Calculations on Al4 Mg1 Sr1 (space group P6/mmm) with mBEEF yield a volume of the unit cell of 134.1 Å³ and a number of atoms in the cell of 6.
With rVV10, we obtain for Pt3Te5Se (space group R3) a cell volume (hexagonal axes) of 696.6 Å³, a number of atoms in the cell of 27 and a volume per atom of 25.80 Å³.
Calculations on As2 Ba3 Cs4 Sb2 Sr1 (space group Fmm2) with r2SCAN meta-GGA yield a unit cell volume of 2327 Å³ and a number of atoms in the cell of 48.
With r2SCAN+D3(BJ), we obtain for Hf3 S3 Se2 Te1 (space group P3m1) a unit cell volume of 221.5 Å³ and a number of formula units Z of 1.
With r2SCAN meta-GGA, we obtain for Al1 Ba1 Hf1 (space group P4/nmm) a cell volume of 191.0 Å³ and a number of atoms in the cell of 6.
Calculations on Bi1 F3 O2 Tl4 (space group P4/nmm) with r2SCAN+rVV10 yield a volume of the unit cell (20 atoms) of 416.4 Å³ and a volume per atom of 20.82 Å³.
With DFT (PBEsol), we obtain for C1 Na4 S1 Sr1 (space group P-6m2) a unit cell volume of 163.0 Å³ and a number of formula units Z of 1.
Calculations on As2 K2 Pb1 Sn1 (space group P3m1) with PET-MAD-S 1.6+D3(BJ) (machine-learned potential) yield a cell volume V of 187.4 Å³, a number of formula units Z of 1 and a volume per atom of 31.23 Å³.
With DFT (PBE), we obtain for perovskite Sc3AlN a cell volume V of 86.05 Å³ and a number of atoms in the cell of 5.
With r2SCAN+D3(BJ), we obtain for Mo1 S2 Se2 W1 (space group Cm) a unit-cell volume of 229.1 Å³, a number of atoms in the cell of 12 and a volume per atom of 19.10 Å³.
Calculations on Heusler MnPd2Sb (space group Fm-3m) with DFT (PBE) yield a unit-cell volume of 271.1 Å³, a number of formula units Z of 4 and a volume per atom of 16.94 Å³.
With GAM, we obtain for Ag2 Li1 Pd1 Zr8 (space group I4/mmm) a unit cell volume of 514.9 Å³, a number of atoms in the cell of 24 and a volume per atom of 21.45 Å³.